r2SCAN meta-GGA predicts that InAg2PdSr in Imm2 has an imaginary dielectric function ε_2 (interband only) at 0.5 eV of 60, an imaginary dielectric function ε_2 (interband only) at 0.75 eV of 44, an imaginary dielectric function ε_2 (interband only) at 1 eV of 33, an imaginary dielectric function ε_2 (interband only) at 1.25 eV of 25, an imaginary dielectric function ε_2 (interband only) at 1.5 eV of 22 and an imaginary dielectric function ε_2 (interband only) at 2 eV of 8.5.
r2SCAN meta-GGA predicts that CsTlF2 in C2/m has an energy above the hull (EAH) of 11 meV atom⁻¹, an energy of cohesion of 3.49 eV/atom, a ρ_calc of 6.23 g/cm3 and a DFT+SOC formation energy of -2.322 eV/atom.
r2SCAN+rVV10 gives Y2BaSe4 in Pnma a C11 of 87.6 GPa, a C12 of 32.1 GPa, a C13 of 35.3 GPa, a C22 of 104 GPa, a C23 of 42.8 GPa and a C33 of 100 GPa.
BEEF-vdW, on RPBE's structures predicts that the (0001) surface of aluminum diboride (AlB2) in P6/mmm has an E_ads(H) from BEEF-vdW of -0.33 eV.
DFT (PBEsol) predicts that FeCo2Rh in I-4m2 has a net magnetization of 1.5 μB/atom.
r2SCAN+U gives BaV10O15 in Cmce a c-axis hole mass m_h,c of 21 mₑ.
r2SCAN meta-GGA gives FeMn2Ti3 in P4/mmm (+1.5% equibiaxial strain in (001)) (remark: doubtful; without LO-TO splitting) an ω_max(Γ) of 265 cm⁻¹.
BLYP predicts that NaLaOS in P4/nmm has an ε_∞ (isotropic average) of 4.770, a n_avg (long-wavelength limit, mean over directions) of 2.184 and a refractive index difference n_e − n_o of -0.108.
r2SCAN meta-GGA gives Au2Pd2Ca7 in Imm2 an electron–phonon coupling constant times mean square phonon energy in r2SCAN of 28 meV² and an ω_log of 8.4 meV.
DFT (PBEsol) predicts that ZrPtPb in F-43m has a bulk modulus B of 136 GPa.
r2SCAN meta-GGA gives β-aluminum fluoride (remark: without LO-TO splitting) an ω_max(Γ) of 684 cm⁻¹.
r2SCAN+rVV10 gives Sb3Te7 in P1 a cell volume per atom of 36 Å3/atom.